{"formula": "Ta2WCN2", "sg": "Amm2", "xc": "a learned potential, harmonic, at constant volume, without any electrons' part, on a structure that the potential relaxed and DFT didn't", "lattice specific heat C_v at 298 K (harmonic phonons, ML potential) [J/(mol K)]": 104.4}
{"formula": "CuPtS2", "sg": "P-4m2", "xc": "PET-MAD, harmonic, at constant volume, on a structure that the potential relaxed and DFT didn't", "lattice specific heat C_v at 298 K (harmonic phonons, ML potential) [J/(mol K)]": 88.4}
{"formula": "BaInO", "sg": "Pmma", "xc": "a learned potential, harmonic, at constant volume, without any electrons' part, on a structure that the potential relaxed and DFT didn't", "lattice specific heat C_v at 298 K (harmonic phonons, ML potential) [J/(mol K)]": 71.4}
{"formula": "CuCoB2O5", "sg": "C2/c", "xc": "PET-OMat, harmonic, at constant volume, on a structure that the potential relaxed and DFT didn't", "lattice specific heat C_v at 298 K (harmonic phonons, ML potential) [J/(mol K)]": 142.2}